First-principles data

Calculations on the cerium silver chloride CeAg2Cl8 (space group C2/c) with r2SCAN+rVV10 yield a unit cell volume of 1185 Å³, a number of formula units Z of 4 and a volume per atom of 26.93 Å³.